crystal & symmetry & method & remark & dissociation barrier of adsorbed CO2 (r2SCAN) [eV] & DFT-r2SCAN transition-state energy for bond cleavage in CO2 [eV] \\
\hline
NaRhSn (101) surface & Pnma & DFT-r2SCAN & on (101), C next to Na and Rh, O to Na, Rh and Sn & 1.40 & -0.17 \\